DFT results

Q: What does HSE give for a random alloy of SrZr0.125Hf0.875O3 (Pnma)?
A: The calculated Eg^SOC is 5.82 eV, the calculated minimum direct band gap is 5.88 eV and the calculated bandgap bowing coefficient b is 0.36 eV.

Q: What does r²SCAN give for LaAuSb (P63/mmc)?
A: The ΔHf is -1.12 eV/atom.

Q: What does r²SCAN give for La3Ni2In4 (C2/m)?
A: The worst-axis ρ0λ is 62.6 ×10⁻¹⁶ Ω m².

Q: What does derived from AMSET without the carriers' screening of phonons (r²SCAN's bands fitted to HSE06's, with spin-orbit coupling), and from the phonons' Boltzmann equation (r²SCAN) give for rhombohedral BiAlO3 (R3c)?
A: The maximum p-type thermoelectric figure of merit at 600 K (κL scaled from 300 K) is 0.115.